| Formula | Space group | System | Theory | Remark | Result |
|---|---|---|---|---|---|
| Y3AlN | Cmcm | - | r2SCAN | - | cell volume per atom 22 Å^3/atom |
| (111) Li₃Pd surface | No. 225 | - | r2SCAN | - | surface formation energy 0.7 J/m² |
| zircon-type ScVO4 | I41/amd | Sc 2p core level, reference: scandium, in space group 194 | r2SCAN | - | BE relative to the VBM 399.19 eV; XPS binding energy shift 0.89 eV; initial-state BE shift -1.57 eV; final-state relaxation component of ΔBE 2.46 eV |
| Cd₂Cl₂F₅Rb₃ | No. 139 | - | HSE06 | - | calculated bandgap energy 5.2 eV |
| Ag₂Cu₂S₄Ti | No. 121 | p-type transport | r2SCAN + spin-orbit coupling | - | peak relaxation-time-normalized power factor at 300 K 10 ×10¹⁰ W/(m K² s); peak relaxation-time-normalized power factor at 600 K 23 ×10¹⁰ W/(m K² s); peak relaxation-time-normalized power factor at 900 K 31 ×10¹⁰ W/(m K² s) |
| Ca₂Cl₆NaTl | No. 146 | - | r2SCAN+rVV10 | - | Tl 6s electron count per atom (filled states) 2.0; centroid of the occupied Tl 6s PDOS (E_VBM = 0) -2.78 eV; Tl 6p electron count per atom (filled states) 0.7; Cl 3p electron count per atom (filled states) 5.7; centroid of the occupied Cl 3p PDOS (E_VBM = 0) -1.72 eV |
| B₃FN₂O | No. 4 | - | r2SCAN+rVV10 | - | cell volume per atom 10 Å^3/atom |
| ZnHgO2 | C2/c | -4.5% biaxial strain in the (001) plane | r2SCAN | - | total energy per atom referenced to zero strain 19.97 meV per atom; direction-averaged in-plane stress σip (positive for tension) -5.176 GPa |
| AsSbSn₄Te₂ | No. 10 | - | r2SCAN+rVV10 | - | real permittivity ε′ at 633 nm -20; optical dielectric constant (imaginary part, 633 nm) 31 |
| MnCoIrSn | F-43m | - | r2SCAN | - | Mn 3d electron count per atom (filled states) 5.6; barycentre of the filled part of the Mn 3d band referenced to the Fermi energy -2.60 eV; Co 3d electron count per atom (filled states) 7.9; barycentre of the filled part of the Co 3d band referenced to the Fermi energy -1.89 eV; Ir 5d electron count per atom (filled states) 8.3; barycentre of the filled part of the Ir 5d band referenced to the Fermi energy -3.05 eV |
| AlInSrTe₄ | No. 125 | free carriers (electrons) | r2SCAN + spin-orbit coupling | The undoped crystal's own electrons and holes change the coefficient by 10 μV/K or more up to 10¹⁸ per cm³ at 900 K, and the second set's often at heavier doping and lower temperature too. Those values hang on the gap, and on giving electrons and holes the same relaxation time. r2SCAN usually makes a gap too narrow. HSE06 gives these bands a gap of 1.27 eV | Seebeck coefficient at 900 K and a carrier concentration of 1e+18 cm⁻³ -489 μV K⁻¹; Seebeck coefficient at 900 K and a carrier concentration of 1e+19 cm⁻³ -307 μV K⁻¹; Seebeck coefficient at 900 K and a carrier concentration of 1e+20 cm⁻³ -154 μV K⁻¹ |
| Cd₂Cr₄S₇Te | No. 160 | - | r2SCAN | - | heat of formation -0.9 eV per atom |
| AgGaSiS4 | I-4 | - | HSE06 | - | high-frequency dielectric constant 5.15; optical refractive index 2.27; optical anisotropy Δn 0.018; normal-incidence reflectance below the band gap 0.151; αe 21.5 Å³ per formula unit |
| Cd₃Sn | No. 123 | keeping the In₃Sn lattice | HSE06 | doubtful | DOS within ~0.2 eV of EF 0.492 states/eV per atom; average band velocity magnitude at EF 10.72 10⁵ m/s |
| Li3N | P6/mmm | - | r2SCAN | has imaginary modes | maximum imaginary frequency in the phonon spectrum (given as negative) -31 cm-1; upper limit of the phonon spectrum 745 cm-1; highest longitudinal-optic mode frequency at the Brillouin zone centre 745 cm-1 |
| (110) Cd₃MgS₄ surface | No. 215 | top layer MgCdS₂, then Cd₂S₂, from the bulk band edges | r2SCAN+rVV10 | - | E_vac − E_VBM 6.4 eV |